DFT results

We ran r2SCAN+rVV10 on BiNb2O7 (P21/c) and found that its ρ_calc is 6.28 g/cm^3, its signed distance to the hull of all other phases (positive above) is 42 meV atom⁻¹ and its crystal binding energy relative to isolated atoms is 6.00 eV/atom.